First-principles data

compound & symmetry & functional & result \\
\hline
Zr4Rh4InGa3 & Imm2 & r2SCAN meta-GGA & cell volume V 416.6 Å³; number of formula units Z 2 \\
MgZr & R-3m & GGA-PBEsol & unit cell volume (hexagonal axes, Z = 3) 130.3 Å³ \\
Na2Te & Fm-3m & r2SCAN meta-GGA & conventional cell volume (12 atoms) 383.9 Å³; volume per atom 31.99 Å³ \\
TiCoNi2Sb4 & P3m1 & r2SCAN+rVV10 & unit cell volume (80 atoms) 1486 Å³ \\
Rb4MnBr6 & R-3c & r2SCAN+U+rVV10 & volume of the conventional unit cell (hexagonal axes, Z = 6) 2308 Å³; volume per atom 34.97 Å³ \\
Au3Cu2 & R-3m & r2SCAN meta-GGA & volume of the unit cell (hexagonal axes) 232.0 Å³; number of formula units Z 3; volume per atom 15.46 Å³ \\
HfSn3O8 & R-3m & GGA-PBEsol & cell volume (hexagonal axes, 36 atoms) 392.5 Å³ \\
O6SnTa2 & C2/m & r2SCAN meta-GGA & conventional cell volume (18 atoms) 261.6 Å³ \\
IrRe3Si4 & R3 & r2SCAN meta-GGA & unit cell volume (hexagonal axes, 24 atoms) 325.2 Å³; volume per atom 13.55 Å³ \\
NiP4Pb3 & I-42m & MACE-MPA-0 (machine-learned potential) & cell volume V 417.4 Å³; number of formula units Z 2 \\
alpha-Sn & Fd-3m & MACE-MPA-0 (machine-learned potential) & cell volume V 286.4 Å³; number of atoms in the cell 8; volume per atom 35.79 Å³ \\
B3CNi8 & P422 & BEEF-vdW & conventional cell volume 106.1 Å³; number of atoms in the cell 12 \\
WRuCu & I4mm & GGA-PBEsol & unit-cell volume 81.43 Å³; number of atoms in the cell 6 \\
Ga3InN4 & P3m1 & GGA-PBE & volume of the conventional unit cell 205.0 Å³; number of formula units Z 2 \\
Cs3KO8Tc2 & C2/m & r2SCAN meta-GGA & volume of the unit cell 602.3 Å³; number of formula units Z 2; volume per atom 21.51 Å³ \\
BiNa2SbSe4 & P2_1/m & r2SCAN meta-GGA & volume of the unit cell 424.5 Å³; number of atoms in the cell 16 \\
Ba4CoO5 & R-3m & r2SCAN+U & conventional cell volume (hexagonal axes) 642.6 Å³; number of atoms in the cell 30 \\
Sr2OCl2 & Cmmm & GGA-PBEsol & unit cell volume 232.2 Å³; number of formula units Z 2 \\
O4SrW & R-3m & N12 & unit cell volume (hexagonal axes, Z = 3) 215.2 Å³ \\
AlGa2La3O9 & P-3m1 & r2SCAN meta-GGA & cell volume V 170.9 Å³; number of atoms in the cell 15; volume per atom 11.39 Å³ \\
Ag2CdSe3SiTe & Cm & SevenNet-l3i5 (machine-learned potential) & volume of the unit cell (Z = 2) 447.4 Å³ \\
As4CdIn2Si & I-42m & r2SCAN+rVV10 & cell volume V (16 atoms) 413.6 Å³ \\
Bi2S2Se & R3m & rev-vdW-DF2 & unit cell volume (hexagonal axes, 15 atoms) 404.5 Å³ \\
Ge2LaMgPt & I-4m2 & HSE06 hybrid DFT & conventional cell volume (10 atoms) 199.3 Å³ \\